Calculations on ruthenium sesquisilicide (P63/mmc) with PBEsol+DMFT yield a largest local d moment surviving at long times in the paramagnet of 0.050 μB, a largest instantaneous d-shell magnetic moment of 1.398 μB and a QP mass enhancement of 1.096. With PBEsol+DMFT, we obtain for CaRuNiGa2 (100) (I-4m2) (4.1 Å slab) a largest local d moment surviving at long times in the paramagnet of 0.166 μB and a largest instantaneous d-shell magnetic moment of 1.442 μB. Calculations on Nb5Si3 (I4/mcm) (at 8 GPa) with PBEsol+DMFT yield a largest local d moment surviving at long times in the paramagnet of 0.071 μB, a largest instantaneous d-shell magnetic moment of 1.717 μB and a QP mass enhancement of 1.088. Calculations on V3Ta2NbC6 (P4mm) with PBEsol+DMFT yield a largest local d moment surviving at long times in the paramagnet of 0.213 μB, a largest instantaneous d-shell magnetic moment of 1.777 μB and a QP mass enhancement of 1.203. Calculations on the (110) surface of Heusler HfPd2Al (Fm-3m) (4.5 Å film) with PBEsol+DMFT yield a largest local d moment surviving at long times in the paramagnet of 0.019 μB, a largest instantaneous d-shell magnetic moment of 0.777 μB and a QP mass enhancement of 1.006. Calculations on Mn4Fe3Ni (P-4m2) with PBEsol+DMFT yield a largest local d moment surviving at long times in the paramagnet of 1.295 μB, a largest instantaneous d-shell magnetic moment of 2.404 μB and a QP mass enhancement of 2.219. Calculations on ScTi2Fe3 (P4/mmm) with PBEsol+DMFT yield a largest local d moment surviving at long times in the paramagnet of 0.163 μB, a largest instantaneous d-shell magnetic moment of 1.659 μB and a QP mass enhancement of 1.315. With PBEsol+DMFT, we obtain for WRu3Al2 (P4/mmm) (under biaxial strain of +1% in the (100) plane) a largest local d moment surviving at long times in the paramagnet of 0.065 μB, a largest instantaneous d-shell magnetic moment of 1.483 μB and a QP mass enhancement of 1.090. With PBEsol+DMFT, we obtain for TiMoCo3Pt3 (P-4m2) (lattice parameters set to TiMoCo3Al3 values) a largest local d moment surviving at long times in the paramagnet of 0.660 μB, a largest instantaneous d-shell magnetic moment of 1.767 μB and a QP mass enhancement of 1.688. Calculations on Sn incorporated on the Pd sublattice in L12 VPd3 (1/24 substitution) with PBEsol+DMFT (remark: not the ground state) yield a largest local d moment surviving at long times in the paramagnet of 2.096 μB and a largest instantaneous d-shell magnetic moment of 2.622 μB. With PBEsol+DMFT, we obtain for ZrTi7Au2Ag2 (I4mm) (under biaxial strain of +1.5% in the (001) plane) a largest local d moment surviving at long times in the paramagnet of 0.104 μB, a largest instantaneous d-shell magnetic moment of 1.679 μB and a QP mass enhancement of 1.143. With PBEsol+DMFT, we obtain for Ba2MgMnO6 (Fm-3m) a largest local d moment surviving at long times in the paramagnet of 1.266 μB, a largest instantaneous d-shell magnetic moment of 2.214 μB and a QP mass enhancement of 1.907. Calculations on MnCoAs3 (Cmmm) with PBEsol+DMFT yield a largest local d moment surviving at long times in the paramagnet of 3.322 μB and a largest instantaneous d-shell magnetic moment of 3.522 μB. Calculations on Co2Pt2Cu (Imm2) with PBEsol+DMFT yield a largest local d moment surviving at long times in the paramagnet of 1.265 μB, a largest instantaneous d-shell magnetic moment of 1.767 μB and a QP mass enhancement of 2.795. With PBEsol+DMFT, we obtain for Mn3Rh (P-4m2) a largest local d moment surviving at long times in the paramagnet of 1.732 μB, a largest instantaneous d-shell magnetic moment of 2.643 μB and a QP mass enhancement of 3.693. With PBEsol+DMFT, we obtain for Cu incorporated on the Fe sublattice (next to 8 Fe) in D03 Fe3Ge (16.7% Cu substitution) a largest local d moment surviving at long times in the paramagnet of 2.324 μB and a largest instantaneous d-shell magnetic moment of 2.598 μB.